Computed values

formula	space group	method	result
La2Au3Al5	Ibam, no. 72	DFT-PBEsol	unit cell volume (40 atoms) 811.6 Å³
Heusler TiCo2Al	-	DFT-PBEsol	unit cell volume 191.3 Å³; number of formula units Z 4
body-centered cubic Au	-	DFT-PBE	unit cell volume (2 atoms) 36.58 Å³
Nb5Ru	Cmmm, no. 65	hybrid DFT (HSE06)	unit cell volume (Z = 2) 202.9 Å³